Computed values

Formula & Symmetry & Functional & Formation energy [eV atom⁻¹] \\
\hline
CaYO(BO$_3$) & Pnma, orthorhombic & r²SCAN & -3.38 \\